Computed values

Calculations on KGe3P3 (#26) with LDA yield a cell volume of 334.9 Å³ and a number of atoms in the cell of 14.
With LDA, we obtain for Ge3Si2 (#8) a cell volume of 423.9 Å³, a number of formula units Z of 4 and a volume per atom of 21.19 Å³.
With SOGGA, we obtain for BaSnN2 (#122) a cell volume of 286.2 Å³ and a number of atoms in the cell of 16.
With vdW-DF-cx, we obtain for LuSF (P4/nmm) a cell volume (6 atoms) of 90.47 Å³.
Calculations on VNbC2 (#187) with PET-OMat-S (machine-learned potential) yield a cell volume (4 atoms) of 41.86 Å³.
With r²SCAN, we obtain for Gd3Mg2Si3O11N (#22) a cell volume of 3622 Å³ and a number of formula units Z of 16.
With PBEsol, we obtain for ZrMnIrSi (F-43m) a cell volume (Z = 4) of 225.1 Å³ and a volume per atom of 14.07 Å³.
With PET-OMAD-S (machine-learned potential), we obtain for Ti2Al3C4 (#194) a cell volume (Z = 2) of 192.0 Å³.